Calculated properties

Q: What does HSE06 give for Al on a lattice site paired with an O interstitial defect in Ge?
A: The Eb (Fermi level at the valence band maximum, positive means attraction) is 0.72 eV, the Eb (Fermi level in the middle of the gap, positive means attraction) is 0.72 eV, the Eb (Fermi level at the conduction band minimum, positive means attraction) is 0.72 eV and the Eb (neutral defects, positive means attraction) is 0.72 eV.

Q: What does r2SCAN give for double perovskite Sr2SmSbO6?
A: The K0 is 141 GPa.

Q: What does r2SCAN give for ordered K1.5Na0.5HfS3 (space group C2/m)?
A: The heat of formation is -1.74 eV atom⁻¹.

Task: estimate the LDA result for MnFe2Si (space group Fm-3m) (-2% biaxial strain in the (001) plane).
Answer: theoretical bandgap energy 0.00 eV

Q: What does PBEsol give for BiTlSeTe (space group P-6m2)?
A: The volume is 31.3 Å^3/atom.

Q: What does r2SCAN+rVV10 give for K2PbCeS4 (space group P2/m)?
A: The electron DOS mass mde is 27 m0, the conduction-band effective DOS at 300 K is 3.6e+21 per cm³, the energy separation between the two lowest conduction bands is 0.00 eV, the mh is 0.96 m0, the hole density-of-states effective mass is 1.2 m0 and the effective density of states in the valence band at 300 K is 3.3e+19 per cm³.

Q: What does r2SCAN give for MgRhF6 (space group P312)?
A: The constant-volume specific heat (Cv, 298 K) is 0.672 J/(g K).

Task: estimate the PBEsol result for a (11-20) film of YbHg2 (about 10 Å thick, with Au for the outermost Hg).
Answer: vacuum work function 3.93 eV

Task: estimate the r2SCAN result for TeO3 (space group P6322).
Answer: avg. Bader charge (Te) 3.52 e and avg. Bader charge (O) -1.17 e

Task: estimate the r2SCAN+rVV10 result for amorphous As30Ge24Te26S20 (remark: a learned potential made the glass; this method failed its lab check; its conductivities tend to be low).
Answer: vibrational thermal conductivity at 100 K in the Allen–Feldman model 0.138 W/(m K), vibrational thermal conductivity at 150 K in the Allen–Feldman model 0.146 W/(m K), vibrational thermal conductivity at 200 K in the Allen–Feldman model 0.149 W/(m K), vibrational thermal conductivity at 250 K in the Allen–Feldman model 0.151 W/(m K), vibrational thermal conductivity at 400 K in the Allen–Feldman model 0.153 W/(m K) and vibrational thermal conductivity at 500 K in the Allen–Feldman model 0.154 W/(m K)

Task: estimate the r2SCAN, quasi-harmonic to first order result for 3C-SiC.
Answer: average linear CTE at 300 K (r2SCAN) 2.5 ppm/K, mean linear CTE (300–1000 K, r2SCAN) 4.3 ppm/K, r2SCAN Grüneisen parameter γ at 300 K 0.767 and thermal pressure coefficient αK_T at 300 K calculated with r²SCAN 1.64 MPa/K
In experiments on SiC (F-43m), the linear thermal expansion coefficient is 4.5 10⁻⁶/K (β, 293 to 1273 K, whisker). In experiments on SiC (phase not stated), the Grüneisen parameter is 0.76 (high-temperature value, thermal expansion).

Task: estimate the r2SCAN+rVV10 with HSE06 band edges result for the MoO3(100)/tetragonal HfO2(101) heterojunction, lattice match 2.
Answer: VBM of MoO3 relative to HfO2 -1.59 eV and CBM of MoO3 relative to HfO2 -4.69 eV